According to r2SCAN+U, Suzuki-type Na6MnCl8 has a CBM effective mass of 19.00 mₑ.